DFT results

[r²SCAN] CuAuGa2O4 [P-6m2] (remark: without LO-TO splitting): highest zone-center phonon frequency = 743 cm-1
[r²SCAN] orthorhombic V₃GaN [Cmcm, orthorhombic] (remark: without LO-TO splitting): highest zone-center phonon frequency = 641 cm-1
[r2SCAN+rVV10] hexagonal Ba₃Sb₂P [P6̄2m, hexagonal] (remark: without LO-TO splitting): highest zone-center phonon frequency = 374 cm-1
[PET-OMAD-S (machine-learned potential)] SrSc2InGe [I4mm] (remark: without LO-TO splitting): highest zone-center phonon frequency = 217 cm-1